DFT results

DFT (r2SCAN) predicts that MgV2O4 (space group I41/amd) has an incompressibility of 177 GPa. DFT (r2SCAN) predicts that Ni7Sr3B2 (space group R-3m) has a plasma energy ħω_p of 1.97 eV, a vF,rms of 3.16 ×10⁵ m/s, a ρ0 × λ of 42.1 ×10⁻¹⁶ Ω m², a lowest free-carrier plasma energy of 1.69 eV, a ħω_p (max) of 2.43 eV and a product of resistivity and electron mean free path along the most favourable axis of 29.4 ×10⁻¹⁶ Ω m². r2SCAN+rVV10 predicts that C12H9Cl2CuN3S (space group Cc) has a V/N of 10.9 Å3/atom. DFT (r2SCAN) gives Ce3Pm4YN8 (space group R-3m) a mean Bader charge on cerium atoms of 1.84 e, a mean Bader charge on promethium atoms of 1.78 e, a mean Bader charge on yttrium atoms of 1.94 e and a mean Bader charge on nitrogen atoms of -1.82 e. r2SCAN+rVV10 with HSE06 band edges predicts that Sr(0001) on top of Li2CeN2(0001) (remark: this method failed a lab check: a barrier's change between two metals on one substrate) has an n-SBH of 1.30 eV and a p-SBH of 1.37 eV. DFT (r2SCAN) gives AuCuLu10 (space group I4/mmm) a V/N of 26.6 Å3/atom. hybrid DFT (HSE06) gives Cu2RbCsSSe (space group Amm2) (SL with (m, n) = (1, 1)) a calculated density of 3.664 g/cm^3, an average nearest-neighbor distance of 2.624 angstrom, a unit-cell edge length a of 5.182 angstrom, a unit cell dimension b of 5.302 angstrom, a unit cell dimension c of 15.06 angstrom and a mean Cs–neighbor distance (9 nearest neighbors) of 3.720 angstrom. DFT-PBEsol predicts that Pd2Nb5Hf (space group Immm) (-2% biaxial strain parallel to (100)) has a minimum optical phonon frequency ω_min at the Γ point (imaginary modes negative) of 77.80 1/cm. r2SCAN+U predicts that the VMnO4 (112) surface (space group Imma) (top layer half a plane of O, then half a plane of Mn, half a plane of O and O) has a filled surface-state level above Ev of 0.23 eV, an E_CBM − ESS (lowest unoccupied surface state) of 0.32 eV and an average surface stress (fxx + fyy)/2 (positive in tension) of -0.4 N/m. DFT (r2SCAN) predicts that Mn3MoV4 (space group P4/mmm) has a total magnetic moment per atom of 0.00 μ_B/atom. DFT (r2SCAN) predicts that MoBO3 (space group P-62c) has a maximum on-site magnetic moment of 1.47 Bohr magnetons, a μ0M of 0.00 T and an energy gain of the FM state over the most stable alternative spin configuration of -141 meV per magnetic atom. rMS-RPBEl gives Au3RhTiHf (space group P4mm) (SL with (m, n) = (2, 2)) a density of states N(E) averaged over approximately EF ± 0.4 eV of 0.515 states/eV per atom. r2SCAN+rVV10 with HSE06 band edges predicts that Cl_S in I-WCu2S4 (in the growth limit that most favours this defect) has a formation energy with the Fermi level at midgap of 1.45 eV. DFT (r2SCAN) predicts that Zn2SiO4-II has a mean on-site interatomic force constant (IFC) for Zn of 183 N/m, a mean on-site interatomic force constant (IFC) for Si of 708 N/m and a mean on-site interatomic force constant (IFC) for O of 303 N/m. DFT (r2SCAN) gives Ag3In (space group P63/mmc) an Ag 4d electron count per atom (filled states) of 9.8, an Ag 4d-band center vs. EF (occupied states) of -5.06 eV, an In 5s electron count per atom (filled states) of 1.4, an In 5s-band center vs. EF (occupied states) of -5.86 eV, an In 5p electron count per atom (filled states) of 2.6 and an In 5p-band center vs. EF (occupied states) of -3.21 eV. DFT (r2SCAN) predicts that PdRhTa (space group Cmcm) has a plasma energy ħω_p of 3.36 eV, a vF,rms of 4.93 ×10⁵ m/s, a ρ0 × λ of 23.0 ×10⁻¹⁶ Ω m², a lowest free-carrier plasma energy of 1.58 eV, a ħω_p (max) of 4.52 eV and a product of resistivity and electron mean free path along the most favourable axis of 12.2 ×10⁻¹⁶ Ω m².